First-principles data

With r²SCAN, we obtain for WSc6Te2 (space group P-62m, no. 189) a cell volume V (Z = 1) of 206.6 Å³ and a volume per atom of 22.96 Å³.
Calculations on Sn2Mn4La (space group Cmmm, no. 65) with r²SCAN yield a cell volume of 300.3 Å³ and a number of atoms in the cell of 14.
Calculations on α-pentatantalum trisilicide with GGA-PBEsol yield a unit cell volume (Z = 4) of 499.8 Å³.
Calculations on Hf3Zr3FeAl2 (space group P-62m) with r²SCAN yield a cell volume (Z = 1) of 178.5 Å³.